Simulation summary

Pt2H (R3m); r2SCAN+rVV10; volume: 11.5 Å³ per atom